Simulation summary

Formula	Space group	System	Functional	Remark	Result
In6GaBi	P4/mmm	+3% biaxial strain in the (100) plane	r²SCAN	doubtful	ΔE vs. the undeformed cell 4.489 meV per atom
TlCdBr<sub>3</sub>	Pnma	-	r2SCAN and r2SCAN+rVV10	-	ε<sub>∞</sub> 4.56; ionic contribution to the dielectric constant 9.56; n 2.14; optical anisotropy Δn 0.003; sub-bandgap reflectance 0.131; electronic polarizability 19.1 Å³ per formula unit
C5H10N10O2	P-1	at 1 GPa	r2SCAN+D3(BJ)	doubtful	electron effective mass 5.30 m0
ZnHfO<sub>3</sub>	R3c	in the ZnGeO<sub>3</sub> lattice	PBEsol	-	lowest ω<sub>opt</sub>(Γ) (< 0 if imaginary) 126.7 1/cm; one-third of the trace of the high-frequency dielectric tensor 4.841; direction-averaged n(0) 2.200; extraordinary minus ordinary refractive index -0.088
LaNi4Si	Cmmm	(010) surface, no spin	LDA	-	surface energy per unit area 1.97 J/m²
KBaHg4	Imm2	-	r²SCAN	-	absorptive part of the interband relative permittivity at 0.5 eV 77; absorptive part of the interband relative permittivity at 0.75 eV 31; absorptive part of the interband relative permittivity at 1 eV 19; absorptive part of the interband relative permittivity at 1.25 eV 16; absorptive part of the interband relative permittivity at 1.5 eV 12; absorptive part of the interband relative permittivity at 2 eV 14
B-type Sc<sub>2</sub>O<sub>3</sub>(100) surface	C2/m	top layer half a layer of O, then ScO	r²SCAN	-	E<sub>SS</sub> − E<sub>V</sub> (filled surface states) 0.23 eV; direction-averaged surface stress (tensile positive) -0.5 N/m
BaAc2MnS5	I4/mcm	-	r2SCAN+rVV10	-	volume per atom 25.9 Å3/atom